Calculated properties

- Zr4Ca4Ge7SiO28 [P1]: DFT-r2SCAN conventional cell volume 585.6 Å³, number of formula units Z 1
- AlScN2 [P4/mmm]: DFT-PBEsol volume of the unit cell 39.61 Å³, number of formula units Z 1
- TaSn2S2Se4 [P3m1]: r²SCAN+rVV10 unit-cell volume 215.2 Å³, number of atoms in the cell 9
- Nb4HfC2N3 [R3m]: DFT-r2SCAN unit cell volume (hexagonal axes, Z = 3) 334.6 Å³
- HfGe2SSe5 [Cm]: r²SCAN+D3(BJ) conventional cell volume 428.9 Å³, number of atoms in the cell 18
- Zn3Cd5S7Te [Cm]: DFT-HSE06 cell volume V 778.5 Å³, number of formula units Z 2
- Ta [Im-3m]: rMS-RPBEl volume of the conventional unit cell (2 atoms) 35.60 Å³
- BaPdP [P213]: DFT-r2SCAN cell volume (Z = 4) 287.3 Å³
- HfScGe4 [Amm2]: DFT-PBEsol cell volume 210.4 Å³, number of formula units Z 2
- WNbTaC3 [Imm2]: PET-OMat-S (machine-learned potential) unit cell volume 132.7 Å³, number of formula units Z 2, volume per atom 11.06 Å³
- Fe5Sn [P-3m1]: DFT-PBEsol unit cell volume 74.44 Å³, number of atoms in the cell 6
- Ti2K2O5 [C2/m]: DFT-r2SCAN unit cell volume (18 atoms) 280.4 Å³, volume per atom 15.58 Å³
- RuCo2Ni2 [C2/m]: DFT-HSE06 (remark: doubtful: the cell isn't fully relaxed) unit cell volume 124.2 Å³, number of formula units Z 2
- Sn3ZrSr4O12 [P4/m]: SevenNet-0+D3(BJ) (machine-learned potential) cell volume V 273.2 Å³, number of atoms in the cell 20
- Cs2Ti2O5 [C2/m]: r²SCAN+rVV10 volume of the unit cell (18 atoms) 317.0 Å³
- Ru5Nb [Cmmm]: PET-OMat-S (machine-learned potential) conventional cell volume 174.8 Å³, number of formula units Z 2